silver oxide Ag$_3$O in P$\bar{3}$1m by r2SCAN, for the best-conducting or the mean polarisation -> photon energy at which the interband ε$_2$ reaches 1 for the best-conducting or the mean polarization 0.34 eV
Ta$_2$Si$_2$N$_5$ in P$\bar{6}$m2 by r2SCAN+rVV10, for the best-conducting or the mean polarisation -> photon energy at which the interband ε$_2$ reaches 1 for the best-conducting or the mean polarization 2.07 eV, energy ħω_pl of the lowest plasma resonance (highest-conductivity or mean polarisation) 0.91 eV
calcium gallium nitride CaGaN in P4/nmm by r2SCAN+rVV10, for the best-conducting or the mean polarisation -> photon energy at which the interband ε$_2$ reaches 1 for the best-conducting or the mean polarization 0.49 eV, energy ħω_pl of the lowest plasma resonance (highest-conductivity or mean polarisation) 12.69 eV
NaCa3F6 in R-3m by r2SCAN, for the best-conducting or the mean polarisation -> photon energy at which the interband ε$_2$ reaches 1 for the best-conducting or the mean polarization 10.08 eV, energy ħω_pl of the lowest plasma resonance (highest-conductivity or mean polarisation) 1.86 eV
Ba-Ga-Sn compound BaGaSn in P3m1 by r2SCAN, for the best-conducting or the mean polarisation -> photon energy at which the interband ε$_2$ reaches 1 for the best-conducting or the mean polarization 0.38 eV, energy ħω_pl of the lowest plasma resonance (highest-conductivity or mean polarisation) 10.69 eV
cadmium zirconium chloride Cd$_2$ZrCl$_5$ in I4/m by r2SCAN+D4, for the best-conducting or the mean polarisation -> photon energy at which the interband ε$_2$ reaches 1 for the best-conducting or the mean polarization 3.85 eV, energy ħω_pl of the lowest plasma resonance (highest-conductivity or mean polarisation) 1.92 eV
K4H2Cl in R-3m by r2SCAN+rVV10, for the best-conducting or the mean polarisation -> photon energy at which the interband ε$_2$ reaches 1 for the best-conducting or the mean polarization 4.54 eV, energy ħω_pl of the lowest plasma resonance (highest-conductivity or mean polarisation) 1.38 eV
RuBr$_2$F in Immm by r2SCAN+rVV10, for the best-conducting or the mean polarisation -> photon energy at which the interband ε$_2$ reaches 1 for the best-conducting or the mean polarization 2.27 eV, energy ħω_pl of the lowest plasma resonance (highest-conductivity or mean polarisation) 1.22 eV